{"formula": "WTl2F6", "sg": "P2_1/c, no. 14", "xc": "r2SCAN+U", "Curie point Tc [K]": 0.37, "MFA critical temperature Tc [K]": 0.55, "Weiss constant θ [K]": 0.55, "spin-wave bandwidth [meV]": 0.30, "magnon stiffness constant D [meV Å²]": 0.62, "exchange stiffness [pJ/m]": 0.00}
{"formula": "fresnoite-type V3Cs2O8", "xc": "r2SCAN+U", "Curie point Tc [K]": 0.85, "MFA critical temperature Tc [K]": 1.6, "Weiss constant θ [K]": 1.6, "spin-wave bandwidth [meV]": 1.6, "magnon stiffness constant D [meV Å²]": 2.3, "exchange stiffness [pJ/m]": 0.00}
{"formula": "IrMn3V4", "sg": "Pmmm, no. 47", "xc": "r²SCAN", "remark": "may be wrong, to judge by measurements", "Curie point Tc [K]": 2420, "MFA critical temperature Tc [K]": 3240, "Weiss constant θ [K]": -4960, "spin-wave bandwidth [meV]": 871}
{"formula": "Mn3Cr3Sn2O16", "sg": "Cm", "xc": "r2SCAN+U", "Curie point Tc [K]": 57, "MFA critical temperature Tc [K]": 192, "Weiss constant θ [K]": 156, "spin-wave bandwidth [meV]": 83}